First-principles data

At the HSE06 level, hexagonal AuInSn in P6$_{3}$mc (remark: doubtful: it includes the strain energy of another functional's geometry) shows a total energy with respect to the F-43m structure of 65.10 meV per atom.